Calculated properties

r2SCAN with HSE06 band edges gives a v_P center in YPS in Pnma, #62 a zero-phonon line for hole capture in charge state -1 of 0.45 eV, a relaxation energy for hole capture in charge state -1 of 0.21 eV, an average phonon energy for hole capture in charge state -1 of 21 meV, a Huang–Rhys factor S (lower bound, hole capture, q = -1) of 10.2 and a classical barrier ΔEb for non-radiative hole capture in the -1 charge state of 0.07 eV.